Computed values

1. SrV2O5 (space group P21/m), neutral vacant vanadium site (Va_V), supercell of 32 atoms: r²SCAN largest atomic shift in the host crystal 1.225 Å